DFT results

Crystal	Space group	Method	Remark	Result
In2AlNAs2	#156	HSEsol	-	unit-cell volume (6 atoms) 127.3 Å³
CuZnTi2O6	Pc	r²SCAN+U	-	unit cell volume (Z = 2) 205.0 Å³
gallium aluminum nitride (GaAlN2)	#123	PBE	-	volume of the conventional unit cell 36.37 Å³; number of formula units Z 1
Fe-Pd-Al compound Fe2Pd2Al	#166	HISS	-	conventional cell volume (hexagonal axes, Z = 3) 211.9 Å³
sodium tantalum bismuth oxide (Na2TaBiO6)	#146	MACE-MPA-0 (machine-learned potential)	-	unit cell volume (hexagonal axes) 391.4 Å³; number of formula units Z 3
RbO4Cl	#216	PET-OMAD-S (machine-learned potential)	-	unit cell volume (Z = 4) 447.0 Å³
Nd-Mg-Ag compound NdMgAg2	#225	PBE	-	unit cell volume 367.0 Å³; number of formula units Z 4
Co2Pd2Cu3	Imm2	EAM (force field)	-	unit cell volume 177.1 Å³; number of atoms in the cell 14
zinc-blende SiGe	-	GFN1-xTB (tight binding)	-	cell volume 185.1 Å³; number of formula units Z 4
SnPb2Si	R3m	HSE06	-	volume of the conventional unit cell (hexagonal axes) 814.6 Å³; number of formula units Z 6; volume per atom 33.94 Å³
Ag2MgCl2Br2	#65	PBEsol	-	volume of the conventional unit cell (14 atoms) 330.6 Å³
La-Sc-Ni compound LaScNi2	#166	r2SCAN	-	volume of the conventional unit cell (hexagonal axes, Z = 3) 240.8 Å³
Mn2RuZnC	P4/mmm	LDA	not the ground state	unit-cell volume 55.26 Å³; number of formula units Z 1
Sc-Pt-Zn compound ScPt2Zn3	#191	N12	-	unit-cell volume 96.05 Å³; number of formula units Z 1; volume per atom 16.01 Å³
Ba2IrNiO6	Fm-3m	r2SCAN	-	unit cell volume 518.8 Å³; number of formula units Z 4; volume per atom 12.97 Å³
HfTaWB6	P-6m2	r2SCAN	-	unit cell volume 82.80 Å³; number of atoms in the cell 9